| formula | space group | system | method | emission width at 300 K (hole capture at charge 0) [eV] |
|---|---|---|---|---|
| YSnF7 | P21/c | Sn on Y's site | r2SCAN with HSE06 band edges | 0.83 |